GGA-PBEsol predicts that Mo2TaHfC4 [Cmmm] has a unit cell volume of 172.9 Å³ and a number of atoms in the cell of 16. MACE-MPA-0 (machine-learned potential) predicts that Sc3Se2S [Immm] has a unit cell volume of 235.4 Å³ and a number of formula units Z of 2. WC predicts that Au3RbSe2 [P-3m1] has a unit cell volume (6 atoms) of 167.5 Å³. DFT-LDA predicts that Mg3Y3CuSi2 [P-62m] has a unit cell volume (Z = 1) of 179.7 Å³ and a volume per atom of 19.96 Å³. r2SCAN+rVV10 gives ThBr2Cl2 [C2/m] a unit cell volume of 663.8 Å³ and a number of formula units Z of 4. r2SCANh predicts that PdYP [F-43m] has a unit cell volume (Z = 4) of 241.3 Å³. r²SCAN gives RbCr2H5S [Amm2] a unit cell volume of 308.0 Å³ and a number of formula units Z of 2. r²SCAN predicts that SrBe15O16 [P3] has a unit cell volume of 251.8 Å³ and a number of atoms in the cell of 32. HISS gives ZnW2O4 [Fd-3m] a unit cell volume of 607.5 Å³ and a number of atoms in the cell of 56. MACE-MPA-0 (machine-learned potential) gives Sn2MgCaO6 [Pmn21] a unit cell volume of 241.3 Å³, a number of formula units Z of 2 and a volume per atom of 12.06 Å³. SevenNet-l3i5 (machine-learned potential) predicts that ZnSr2O3 [P-3m1] has a unit cell volume of 89.19 Å³, a number of formula units Z of 1 and a volume per atom of 14.86 Å³. r2SCAN+D3(BJ) predicts that Sn4SeS5Te2 [P1] has a unit cell volume of 312.2 Å³ and a number of atoms in the cell of 12. r²SCAN gives AuFeZr2 [P4/mmm] a unit cell volume (Z = 1) of 73.56 Å³. PBE+SOC gives zinc(II) selenide a unit cell volume of 194.8 Å³ and a number of formula units Z of 4. r²SCAN gives RuAlO4 [Pnc2] a unit cell volume (12 atoms) of 115.6 Å³. GGA-PBEsol predicts that MoWN2 [P63/mmc] has a unit cell volume (8 atoms) of 79.32 Å³ and a volume per atom of 9.916 Å³. r²SCAN gives ThCr2Si2-type Ir2LuSi2 [I4/mmm] a unit cell volume (10 atoms) of 160.3 Å³. PBE+U gives AlCo3B6O15 [R3] a unit cell volume (hexagonal axes) of 751.5 Å³ and a number of atoms in the cell of 75. r²SCAN predicts that AgGa2S3Br [Cm] has a unit cell volume of 334.3 Å³, a number of atoms in the cell of 14 and a volume per atom of 23.88 Å³. r2SCAN+rVV10 gives BaHgSbP [P4/nmm] a unit cell volume (Z = 2) of 225.1 Å³. GGA-PBEsol gives GaInN2 [P-4m2] a unit cell volume (4 atoms) of 54.09 Å³. DFT-LDA predicts that Al2C [P-3m1] has a unit cell volume of 81.71 Å³ and a number of atoms in the cell of 6. r2SCAN+rVV10 gives Cu3Ba4Ge20 [Pm-3n] a unit cell volume (54 atoms) of 1204 Å³ and a volume per atom of 22.29 Å³. GGA-PBEsol gives Zn2AgZr [Fm-3m] a unit cell volume (16 atoms) of 259.1 Å³.